- Ga1 Sn5 Sr1 in Cm, No. 8: GGA-PBEsol net moment per formula unit 0.00 μB
- Ru6CoNi in Pm-3: GGA-PBEsol (remark: doubtful; another spin order may be lower) net moment per formula unit 0.65 μB
- Bi1 Mn2 Sb1 in R-3m, No. 166: DFT-LDA (remark: another spin order may be lower) net moment per formula unit 7.56 μB
- Ca1 Cu6 O8 in Fm-3m, No. 225: r2SCAN meta-GGA (remark: the magnetic order is undecided) net moment per formula unit 1.98 μB
- C<sub>8</sub>H<sub>20</sub>Br<sub>2</sub>CoO<sub>6</sub> in P-1, No. 2: r2SCAN+rVV10 net moment per formula unit 3.00 μB
- Ca3 N2 in P-3m1, No. 164: r2SCAN meta-GGA net moment per formula unit 0.00 μB
- Zr6CoAl2 in P-62m: GGA-PBEsol net moment per formula unit 0.00 μB
- Li3NbO4 in P-1: r2SCAN meta-GGA net moment per formula unit 0.00 μB
- B2 Fe2 Li2 O7 in P-31c, No. 163: r2SCAN meta-GGA net moment per formula unit 0.00 μB
- Cs2NaSbF6 in R3m: r2SCAN meta-GGA net moment per formula unit 0.00 μB
- Th3Te4 in Cmmm: r2SCAN meta-GGA net moment per formula unit 0.00 μB
- Mg7B in P-3m1: r2SCAN meta-GGA net moment per formula unit 0.00 μB
- Mn2 Pb2 Y1 in I4/mmm, No. 139: BEEF-vdW (remark: not the ground state) net moment per formula unit 7.54 μB
- SrZnVO4 in I4mm: GGA-PBEsol (remark: another spin order may be lower) net moment per formula unit 0.70 μB
- Cu2 Mn3 Ni1 O8 in Cm, No. 8: r2SCAN+U (remark: the magnetic order is undecided) net moment per formula unit 9.00 μB
- Pt3 Se8 Ta2 in Pbam, No. 55: r2SCAN+rVV10 net moment per formula unit 0.00 μB
- rock-salt CrTe: r2SCAN meta-GGA net moment per formula unit 4.0 μB
- Pb3 Y5 in P6<sub>3</sub>/mcm, No. 193: HSEsol net moment per formula unit 0.00 μB
- Ag2 Ge1 S3 in Cmc2<sub>1</sub>, No. 36: HSE06 hybrid DFT net moment per formula unit 0.00 μB
- Sr2LaRuO6 in R-3: GAM (remark: not the ground state) net moment per formula unit 3.0 μB
- La3 S6 Y1 in P2<sub>1</sub>/m, No. 11: r2SCAN+rVV10 net moment per formula unit 0.00 μB
- Ba2 Cu1 O6 U1 in I4/mmm, No. 139: r2SCAN meta-GGA (remark: other calculations of this phase find no net moment) net moment per formula unit 1.0 μB
- ScNbN2 in P63/mmc: GGA-PBE net moment per formula unit 0.00 μB
- Fe1 Li3 O5 Pd1 in P2<sub>1</sub>/m, No. 11: r2SCAN+U net moment per formula unit 0.00 μB
- Cl1 Eu1 O3 Ti1 in C2/m, No. 12: HSE06 hybrid DFT net moment per formula unit 6.0 μB
- Cu2 Hf1 Nb1 in P3m1, No. 156: r2SCAN meta-GGA net moment per formula unit 0.00 μB
- Sr1 Zn12 in P6/mmm, No. 191: r2SCAN meta-GGA net moment per formula unit 0.00 μB
- Ba1 Co1 S2 in P-1, No. 2: r2SCAN meta-GGA net moment per formula unit 0.00 μB
- ilmenite-type AgSbO<sub>3</sub>: r2SCANh net moment per formula unit 0.00 μB
- Al4 Mg13 Ni12 in I-43m, No. 217: GGA-PBE net moment per formula unit 0.03 μB
- Fe1 Ni1 P1 in P4/nmm, No. 129: rev-vdW-DF2 (remark: other calculations of this phase find no net moment) net moment per formula unit 0.92 μB
- Fe6 Ge6 Sc1 in P6/mmm, No. 191: GGA-PBE (remark: other calculations of this phase find no net moment) net moment per formula unit 10.89 μB